Computed values

hexagonal TaB₂(101̄0) slab, terminated by half a layer of Ta over B
functional: r²SCAN
work function Φ: 3.89 eV
observed: TaB2 (P6/mmm): work function = 4.09 eV (298 K)

ordered CuIn₀.₅Ga₀.₅S₂ [I4̄, no. 82], Mg(Ga) defect, in the growth limit that most favours this defect
functional: r²SCAN with HSE06 band edges
formation energy in the 0 charge state with the Fermi level at the valence band maximum: 0.97 eV

tetragonal MoSi₂(001)/orthorhombic SrSnO₃(001)
functional: r²SCAN+rVV10
shortest film–substrate distance: 1.61 Å
interface dipole (ID): 0.554 eV

CrAmO6 [C2]
functional: r²SCAN+rVV10
Am local moment: 2.57 μ_B